| formula | symmetry | theory | result |
|---|---|---|---|
| Mg1 O8 Ra1 Si2 Sr2 | P-3m1, trigonal | r2SCAN meta-GGA | volume of the unit cell 187.0 Å³; number of formula units Z 1 |
| Si1 Ti1 Y1 | P4/nmm, tetragonal | r²SCAN+rVV10 | volume of the conventional unit cell (Z = 2) 122.6 Å³ |